Computed values

- monoclinic NaSeO$_{2}$ (P2/c, #13): r2SCAN+rVV10 effective mass of holes in the [101] direction 0.76 mₑ, hole effective mass along b 9.3 mₑ, hole eff. mass (3° from [10$\bar{1}$]) 11 mₑ